formula, symmetry, theory, remark, result
MgAg7, R-3m, r²SCAN, -, volume of the unit cell (hexagonal axes) 421.0 Å³; number of atoms in the cell 24; volume per atom 17.54 Å³
EuCO3, R3m, GGA-PBE, -, unit-cell volume (hexagonal axes) 198.2 Å³; number of formula units Z 3
Ti-Pd-Ni-Au compound TiPdNiAu, #119, GGA-PBEsol, -, unit cell volume (Z = 2) 112.8 Å³
sodium calcium zirconium oxide Na2CaZrO4, #10, r²SCAN, -, conventional cell volume 103.3 Å³; number of atoms in the cell 8
LaAlSe2, Pm, r²SCAN, -, volume of the conventional unit cell 99.72 Å³; number of atoms in the cell 4
Ti-V-Pd compound Ti2VPd12, #87, r²SCAN, -, volume of the conventional unit cell 446.7 Å³; number of formula units Z 2
MnSnNSb, P3m1, GGA-PBEsol, -, conventional cell volume (4 atoms) 80.47 Å³
Mg, Im-3m, GGA-PBE, -, conventional cell volume (2 atoms) 45.57 Å³
zinc-blende MnN, #216, r2SCAN+rVV10, -, volume of the unit cell (8 atoms) 75.34 Å³; volume per atom 9.418 Å³
KB3Se5, #18, r²SCAN, -, unit cell volume (18 atoms) 447.3 Å³; volume per atom 24.85 Å³
barium platinum silicide BaPtSi3, #107, r²SCAN, -, volume of the unit cell 197.2 Å³; number of atoms in the cell 10
Mn-Zn compound MnZn12, #204, r²SCAN, -, unit-cell volume 388.1 Å³; number of formula units Z 2
NiAg7, I4/mmm, r²SCAN, -, cell volume (16 atoms) 262.1 Å³
Na2Pd3P3, Immm, r²SCAN, -, cell volume (32 atoms) 553.0 Å³; volume per atom 17.28 Å³
Ca2PdRh, Fm-3m, OFR2, -, volume of the conventional unit cell (Z = 4) 319.9 Å³
Ag-Pd-Al compound Ag5PdAl9, #146, r²SCAN, -, cell volume V (hexagonal axes) 777.6 Å³; number of formula units Z 3
Sr2PH, #14, r²SCAN, -, conventional cell volume 397.9 Å³; number of atoms in the cell 16
Sc3Ir2Cu, Cmmm, r²SCAN, -, unit cell volume (Z = 2) 200.4 Å³; volume per atom 16.70 Å³
magnesium zinc thorium nitride MgZnTh2N4, #25, MACE-MPA-0 (machine-learned potential), -, volume of the unit cell 126.7 Å³; number of atoms in the cell 8
C15 MgZn2, #227, r²SCAN, -, conventional cell volume (24 atoms) 385.0 Å³
scandium sulfide Sc2S3, #15, GGA-PBEsol, -, volume of the conventional unit cell 409.9 Å³; number of atoms in the cell 20; volume per atom 20.50 Å³
Zr4InGa, I422, r²SCAN, -, unit cell volume 260.5 Å³; number of formula units Z 2
bismuth ruthenium iron oxide Bi2RuFeO6, #146, GGA-PBEsol, doubtful, unit-cell volume (hexagonal axes) 363.3 Å³; number of formula units Z 3
InGaAsBi, #25, GGA-PBE, -, unit-cell volume 125.9 Å³; number of formula units Z 1